DFT results

3R-silver cobaltite by BLYP → unit cell volume (hexagonal axes, Z = 3) 137.9 Å³
SrMg6AlIn (space group P4mm) by WC → unit cell volume (Z = 1) 221.9 Å³, volume per atom 24.65 Å³
vanadium aluminium carbide MAX phase by GGA-PBEsol → unit cell volume (8 atoms) 93.45 Å³
La10Sn3Sb3 (space group P-62m) by r²SCAN → unit cell volume (Z = 1) 544.5 Å³
AlCu (space group P4/nmm) by GGA-PBE → unit cell volume 55.48 Å³, number of formula units Z 2
NaCl-type yttrium monoselenide by GGA-PBEsol → unit cell volume (8 atoms) 184.3 Å³
Zn5Sb2Te4 (space group P4_2/mnm) by r2SCAN+rVV10 → unit cell volume 1309 Å³, number of atoms in the cell 44
monoclinic caustic soda by GGA-PBEsol → unit cell volume 62.36 Å³, number of atoms in the cell 6
BaPb3S4 (space group P4/mmm) by SevenNet-l3i5 (machine-learned potential) → unit cell volume 229.8 Å³, number of formula units Z 1
ZnSnN2 (space group P3m1) by rSCAN → unit cell volume (Z = 1) 54.35 Å³
Na4Pa3TaN8 (space group R-3m) by r²SCAN → unit cell volume (hexagonal axes) 700.3 Å³, number of atoms in the cell 48
ScAl3O3N2 (space group P6_3mc) by r²SCAN → unit cell volume (18 atoms) 186.8 Å³
SrFe2Sn9 (space group P6/mmm) by GGA-PBE → unit cell volume (Z = 1) 314.6 Å³, volume per atom 26.22 Å³
Au4InSn12 (space group Im-3) by r²SCAN → unit cell volume (34 atoms) 898.3 Å³
orthorhombic perovskite YGaO3 by r2SCAN+rVV10 → unit cell volume (Z = 4) 218.7 Å³
double perovskite LiLa2NbO6 by HSE → unit cell volume (20 atoms) 257.6 Å³